Computed values

Q: What does r2SCAN+U give for tetragonal KBaNiUO6 (P4/nmm, No. 129)?
A: The unit-cell volume is 275.4 Å³ and the number of formula units Z is 2.

Q: What does AM05 give for tetragonal ZnS (P4_2/mnm, No. 136)?
A: The unit-cell volume is 166.6 Å³, the number of formula units Z is 4 and the volume per atom is 20.82 Å³.

Q: What does r2SCAN+rVV10 give for tetragonal Na3VSe4 (P-42_1c, No. 114)?
A: The unit-cell volume is 388.0 Å³ and the number of formula units Z is 2.

Task: estimate the DFT-HSE06 result for Na2CdSe2 (Ibam).
Answer: unit-cell volume 535.2 Å³ and number of formula units Z 4

Q: What does DFT-r2SCAN give for Pd (Fm-3m)?
A: The unit-cell volume (4 atoms) is 60.32 Å³ and the volume per atom is 15.08 Å³.

Q: What does DFT-PBEsol give for tetragonal NbCu3 (I4/mmm, No. 139)?
A: The unit-cell volume is 103.5 Å³, the number of atoms in the cell is 8 and the volume per atom is 12.94 Å³.

Q: What does DFT-r2SCAN give for CsLiSe (Cmcm)?
A: The unit-cell volume is 468.0 Å³ and the number of atoms in the cell is 12.

Q: What does DFT-PBEsol give for rhombohedral MgCr5Te6Se2 (R3m, No. 160)?
A: The unit-cell volume (hexagonal axes, 42 atoms) is 1032 Å³.